compound, symmetry, method, result
GaGeSb₂, R3̄m, DFT-PBEsol, volume of the conventional unit cell (hexagonal axes) 280.3 Å³; number of atoms in the cell 12; volume per atom 23.36 Å³
TiSiO4, F-43m, DFT-PBE, conventional cell volume (24 atoms) 506.7 Å³
Ba₂SrCaP₂O, Cmcm, DFT-PBEsol, volume of the conventional unit cell 735.1 Å³; number of formula units Z 4
Zr₂CN, Pmma, DFT-r2SCAN, cell volume (8 atoms) 100.3 Å³
C40 CrSi2, P6222, DFT (LDA), cell volume (Z = 3) 103.1 Å³
Cu₂ZnSiTe₂S₂, C2, DFT-r2SCAN, volume of the unit cell (Z = 2) 352.8 Å³; volume per atom 22.05 Å³
Ca₂Pd₃AuSi₄, C222, DFT-PBEsol, cell volume V 348.6 Å³; number of atoms in the cell 20; volume per atom 17.43 Å³
Zn₂GaCr₃Se₈, R3̄m, DFT-r2SCAN, "unit cell volume (hexagonal axes, 42 atoms) 887.0 Å³"
CaZnGa, P63/mmc, DFT-r2SCAN, volume of the conventional unit cell (6 atoms) 127.4 Å³
Si₄O₇Te, P3̄m1, DFT-r2SCAN, unit cell volume 2097 Å³; number of formula units Z 6
La2ThMnO, P4/mmm, DFT-r2SCAN, volume of the conventional unit cell 127.0 Å³; number of formula units Z 1
La₆AsP₄Bi, C2/m, DFT-PBEsol, unit-cell volume (24 atoms) 679.1 Å³; volume per atom 28.30 Å³